germanium antimonide in Fm-3m, cubic by DFT-PBE => volume of the unit cell (8 atoms) 197.3 Å³
LaAu3Zn5 in P4mm, tetragonal by DFT (r2SCAN) => volume of the unit cell 163.3 Å³, number of formula units Z 1
CaSnP in P4/nmm, tetragonal by r²SCAN+rVV10 => volume of the unit cell (Z = 2) 152.1 Å³
YAuGe in P63mc by PET-OMat-S (machine-learned potential) => volume of the unit cell 127.3 Å³, number of formula units Z 2
NaCa2N in P-3m1, trigonal by DFT (r2SCAN) => volume of the unit cell 107.4 Å³, number of atoms in the cell 4
K2MnP2O7 in P21/c by r²SCAN+U => volume of the unit cell (Z = 4) 649.4 Å³, volume per atom 13.53 Å³
NbMo2N3 in P-6m2, hexagonal by DFT (r2SCAN) => volume of the unit cell (12 atoms) 123.3 Å³
Ca2SeTe in P4/mmm by DFT-PBEsol => volume of the unit cell 113.3 Å³, number of formula units Z 1, volume per atom 28.34 Å³
Bi(SO4)(OH) in P21/c, monoclinic by DFT (r2SCAN) => volume of the unit cell 372.5 Å³, number of atoms in the cell 32
AgZn2Ga in R3m, rhombohedral by DFT (r2SCAN) => volume of the unit cell (hexagonal axes, 12 atoms) 190.0 Å³
Ag2CdSiSe4 in I-42m, tetragonal by HSEsol => volume of the unit cell (Z = 2) 398.6 Å³, volume per atom 24.91 Å³
Ni5Cu in P4/mmm, tetragonal by BLYP => volume of the unit cell (6 atoms) 69.86 Å³